First-principles data

HSE06 run on Bi2Ge2O7 (C2/m), (001) surface plane, terminated by a half-occupied layer of Bi, with 3 O beneath, from the bulk band edges finished: surface electron affinity = 1.4 eV